Calculated properties

According to DFT-r2SCAN, LiSr2IO6 [Fm-3m] has an electron effective mass of 0.68 m_e. According to DFT-HSE06, the Ba 3d5/2 core level of Ba3TiO5 [I4/mcm] has a binding energy from the valence band top of 774.23 eV. According to DFT-r2SCAN, CdFePa2O8 [I-4] has an electrons per atom (filled shells, Cd 4d) of 9.9, a band centre from the valence band top (filled shells, Cd 4d) of -6.47 eV, an electrons per atom (filled shells, Fe 3d) of 5.7, a band centre from the valence band top (filled shells, Fe 3d) of -3.86 eV, an electrons per atom (filled shells, Pa 6d) of 1.5 and a band centre from the valence band top (filled shells, Pa 6d) of -3.47 eV. At the DFT-HSE06 level, V_Zn–Al_Zn in cubic zinc(II) sulfide (remark: the host may rearrange around Al_Zn–v_Zn(+1)) shows a metastable transition level above valence band (+1/0) of 0.67 eV and a metastable transition level below conduction band (+1/0) of 2.70 eV. According to r2SCAN+rVV10, a Rb6SBr4(01-12) slab [R-3c] has a surface energy of 0.22 J/m2. According to DFT-r2SCAN, BaTiV2O8 [C2/m] has a static dielectric constant of 20.3. According to DFT-r2SCAN, Ba2BiGa11O20 [Cm] has an elastic constant (C44) of 64.4 GPa, an elastic constant (C55) of 52.5 GPa, an elastic constant (C66) of 38.8 GPa, an elastic constant (C15) of 9.8 GPa, an elastic constant (C25) of 11.9 GPa and an elastic constant (C35) of 0.1 GPa. At the PBE0 level, Mg_B–Mg_B in h-boron nitride (remark: Mg_B–Mg_B(+2) can rearrange into a lower defect; the host may rearrange around Mg_B–Mg_B(+2); Mg_B–Mg_B can rearrange into a lower defect) shows a binding energy (positive if they attract) (Mg_B(+1) + Mg_B(+1) → Mg_B–Mg_B(+2)) of 1.98 eV. According to r2SCAN+rVV10, the (001) surface of ZrSe2S [P21/m] has a surface energy of 0.18 J/m2. At the DFT-r2SCAN level, Mg6GaSn [Amm2] shows a mean Bader charge (Ga) of -2.22 e and a mean Bader charge (Sn) of -2.59 e. At the DFT-r2SCAN level, Ta4C3SCl [R3m] shows a density of 10.97 g/cm³, an energy above competing phases of 41 meV/atom, a cohesive energy of 7.44 eV/atom and a states at Fermi level of 0.24 per eV per atom. At the DFT-r2SCAN level, NaBa2Cu3O6 [Fmmm] shows a mean Bader basin volume (Na) of 7.6 Å³, a mean Bader basin volume (Ba) of 23.7 Å³, a mean Bader basin volume (Cu) of 11.4 Å³ and a mean Bader basin volume (O) of 13.9 Å³. According to r2SCAN with spin–orbit coupling, Sc2CoCu [P4/mmm] has a spin magnetisation of 0.12 T. At the r2SCAN+U level, K2PuHfO6 [Fm-3m] shows a magnetic moment of 0.00 μB/atom. According to DFT-r2SCAN, Ti3Ga5 [Pmmm] has a formation energy of -0.48 eV/atom. According to DFT-r2SCAN, SmNiSi3 [Cmmm] has a reflectance (450 nm) of 50 %, a reflectance (550 nm) of 51 %, a reflectance (633 nm) of 51 % and a reflectance (650 nm) of 51 %. According to r2SCAN+rVV10, Na8Bi2Te [Immm] has a nearest neighbours (Na–Te) of 3.11 Å, a nearest neighbours (Na–Na) of 3.15 Å and a nearest neighbours (Na–Bi) of 3.21 Å. At the DFT-r2SCAN level, GdCrOSe2 [C2/m] shows a states at the Fermi level of 0.051 per eV per atom. At the DFT-r2SCAN level, La6Ge2VS14 [P3] shows a bulk over shear modulus of 1.89, a longitudinal sound speed of 4.91 km/s, a transverse sound speed of 2.73 km/s, a mean sound speed of 3.04 km/s, a Debye temperature of 316 K and a minimum lattice thermal conductivity of 0.70 W/(m K). At the r2SCAN+rVV10 level, LiBa6ScTe4S6 [P-3] shows a volume of 30.1 Å³/atom. At the DFT-r2SCAN level, CoFe2Se4 [Cm] shows a formation energy of -0.31 eV/atom. According to DFT-r2SCAN, CuAl3Se5 [P1] (remark: signs depend on the cell's orientation) has a second-harmonic coefficient (d16) of 8.59 pm/V, a second-harmonic coefficient (d14) of -7.27 pm/V, a second-harmonic coefficient (d13) of 6.74 pm/V, a second-harmonic coefficient (d12) of -6.43 pm/V, a second-harmonic coefficient (d22) of -5.31 pm/V and a second-harmonic coefficient (d32) of -4.44 pm/V. According to r2SCAN+rVV10, TlGaBr3 [P2_1/c] has a field gradient Vzz (Tl) of -5.71 ×10²¹ V/m², a field gradient's asymmetry (Tl) of 0.94, a field gradient Vzz (Ga) of -9.11 ×10²¹ V/m², a field gradient's asymmetry (Ga) of 0.24, a quadrupole coupling size (Ga) of 37.7 MHz and a highest NQR line (Ga) of 19.0 MHz. According to DFT-r2SCAN, V2CrCoIr2Al2 [P-4m2] has an interband ε2 (0.5 eV) of 54, an interband ε2 (0.75 eV) of 28, an interband ε2 (1 eV) of 19, an interband ε2 (1.25 eV) of 16, an interband ε2 (1.5 eV) of 14 and an interband ε2 (2 eV) of 20. According to DFT-r2SCAN, Mg2Rh5ZnAs2 [P4/mbm] has a permittivity at 633 nm (ε1) of -3.0 and a permittivity at 633 nm (ε2) of 16. At the BEEF-vdW level, ordered Ta0.25Nb1.75Mo [I4/mmm] shows a volume of 17.3 Å³/atom. According to r2SCAN with spin–orbit coupling, Cr2Ni6Rh [Fmmm] has a magnetic hardness parameter of 0.83, a bound on the energy product of 26 kJ/m³ and a spin magnetisation of 0.36 T. At the DFT-r2SCAN level, Y2WO3(SeO3)3 [P-1] shows an electrons per atom (filled shells, O 2p) of 4.9 and a band centre from the valence band top (filled shells, O 2p) of -2.70 eV. According to DFT-r2SCAN, Cr2RuSe4 [P-1] has a distance to the next valence band of its spin of 0.15 eV. According to r2SCAN with HSE06 band edges, Mo3Os on top of Cd2SeTe(110) (remark: this method failed its lab check) has an electron barrier of -0.30 eV and a hole barrier of 1.39 eV. At the DFT-r2SCAN level, NaNiPS4 [I4/mcm] shows an electron density of states mass of 2.1 m_e, an effective density of conduction states at 300 K of 7.5e+19 per cm³, a distance to the next conduction band of 0.01 eV, a hole mass of 2.6 m_e, a hole density of states mass of 2.6 m_e and an effective density of valence states at 300 K of 1e+20 per cm³. At the r2SCAN+rVV10 level, Sr2Fe2O5 [Pbam] shows a formation energy of -2.44 eV/atom. In experiments on Sr2Fe2O5 (Ima2), the formation enthalpy is -509.6 kcal/mol (298 K).